DFT results

r2SCAN+rVV10 with HSE06 band edges run on SnSe(100) [Pnma] contacted by hexagonal C(0001) (remark: this method failed a lab check: a barrier's change between two metals on one substrate) finished: Schottky barrier height for electrons = 0.660 eV, Schottky barrier height for holes = 0.323 eV
DFT-r2SCAN run on As2La4O3S6 (Iba2) finished: mean longitudinal optical phonon energy = 41 meV
DFT-PBEsol run on AgMg3RhY3Zn (P-6) finished: formation enthalpy = -0.41 eV/atom
r2SCAN+rVV10 shifted to the HSE06 gap run on CrSe3Si (R-3) finished: ordinary index n_o at 589 nm (E ⊥ c) = 3.53, index of refraction along c at a wavelength of 589 nm = 3.00